{"formula": "Eu3SbBr3", "sg": "Pm-3m", "xc": "DFT-HSE06", "computed band gap [eV]": 0.90}
{"formula": "monoclinic MnLaO4", "sg": "P21/c", "xc": "r2SCAN+U", "field gradient Vzz (La) [×10²¹ V/m²]": 10.9, "field gradient's asymmetry (La)": 0.38, "quadrupole coupling size (La) [MHz]": 54.2, "highest NQR line (La) [MHz]": 11.4, "field gradient Vzz (Mn) [×10²¹ V/m²]": -3.94, "field gradient's asymmetry (Mn)": 0.59}